Within r²SCAN, La3PdPt2Sn3 intermetallic [P-62m] is found to have a field gradient Vzz (La) of -5.02 ×10²¹ V/m², a quadrupole coupling size (La) of 25.0 MHz, a highest NQR line (La) of 5.32 MHz, a field gradient Vzz (Pd) of 1.07 ×10²¹ V/m² and a field gradient's asymmetry (Pd) of 0.00.
NbPtAl2 intermetallic [P4/mmm] (-1.5% uniaxial strain along [001]) was studied in SCAN (remark: doubtful: it relaxed to a cell whose proportions differ from the given one's by over 8%), where its volume equals 15.2 Å³/atom.
A carbon-on-selenium substitution in monoclinic As2Se3 was studied in r2SCAN+rVV10, against HSE06's band edges, where its defect's acceptor level, above the valence-band top equals 1.55 eV, its defect's deepest level, from the nearer band edge equals 0.45 eV, its peak of the defect's emission equals 0.99 eV and its defect's classical barrier to capture equals 0.76 eV.
an Im-3m Mo(111)/P-3m1 CaCd2As2(0001) stack was studied in r2SCAN+rVV10 with HSE06 band edges (remark: this method failed a lab check: a barrier's change between two metals on one substrate), where its electron barrier equals 0.59 eV and its hole barrier equals 0.32 eV.
Zr4TaZn5 intermetallic [P4/mmm] was studied in r²SCAN, where its field gradient Vzz (Ta) equals -0.37 ×10²¹ V/m², its field gradient's asymmetry (Ta) equals 0.00, its quadrupole coupling size (Ta) equals 28.3 MHz and its highest NQR line (Ta) equals 6.06 MHz.
Within optB88-vdW, Se2Te2TiZr [P3m1] is found to have a volume of 27.2 Å³/atom.
Within HSE, the Mo 3d5/2 core level of 2H-MoSe2 is found to have a binding energy from the valence band top of 227.34 eV.
Within r2SCAN + spin-orbit coupling, electron carriers in AsS3Sc [Pnma] (remark: The undoped crystal's own electrons and holes change the coefficient by 10 μV/K or more up to 10¹⁸ per cm³ at 900 K, and the second set's often at heavier doping and lower temperature too. Those values hang on the gap, and on giving electrons and holes the same relaxation time. r2SCAN usually makes a gap too narrow. HSE06 gives these bands a gap of 1.58 eV) is found to have a Seebeck coefficient at 900 K (doping 1e+18 per cm³) of -593 μV/K, a Seebeck coefficient at 900 K (doping 1e+19 per cm³) of -468 μV/K, a Seebeck coefficient at 900 K (doping 1e+20 per cm³) of -269 μV/K and a Seebeck coefficient at 900 K (doping 1e+21 per cm³) of -54 μV/K.
Mg4PdSn2 intermetallic [Cmmm] was studied in r²SCAN, where its mean Bader basin volume (Mg) equals 7.4 Å³, its mean Bader basin volume (Pd) equals 38.4 Å³ and its mean Bader basin volume (Sn) equals 41.9 Å³.
Y2CoIr intermetallic [Fm-3m] was studied in r²SCAN, where its permittivity at 633 nm (ε1) equals 0.22 and its permittivity at 633 nm (ε2) equals 25.
Within r²SCAN, schreibersite (Fe2NiP) is found to have a field gradient Vzz (Ni) of 3.06 ×10²¹ V/m², a field gradient's asymmetry (Ni) of 0.45, a quadrupole coupling size (Ni) of 12.0 MHz, a highest NQR line (Ni) of 6.19 MHz, a field gradient Vzz (P) of -2.19 ×10²¹ V/m² and a field gradient's asymmetry (P) of 0.89.
Within HSE, AlB2-type CrB2 [P6/mmm] is found to have a lowest optical phonon at the zone centre (negative if imaginary) of 424.5 cm⁻¹.